## L12 trinickel silicide
DFT (LDA) results
unit cell volume (Z = 1): 40.37 Å³